Calculated properties

La4Pd3O8 in I4/mmm, (001) plane strained biaxially by -0.8% by PBEsol+DMFT → electronic specific heat coefficient 11.08 mJ/(mol K²)
TiAl3Co4 in Im-3m by PBEsol+DMFT → electronic specific heat coefficient 14.304 mJ/(mol K²)
Nb2In in I4/mmm by PBEsol+DMFT → electronic specific heat coefficient 6.255 mJ/(mol K²)
MgNi2In in P6_3/mmc by PBEsol+DMFT → electronic specific heat coefficient 8.600 mJ/(mol K²)